Calculated properties

When CuMn<sub>2</sub>O<sub>4</sub> (#15) is calculated with r2SCAN, the unit cell volume is 287.3 Å³, the number of formula units Z is 4 and the volume per atom is 10.26 Å³.

We ran r2SCAN on Hf3SnC2 (P63/mmc) and found that its cell volume is 188.6 Å³, its number of formula units Z is 2 and its volume per atom is 15.72 Å³.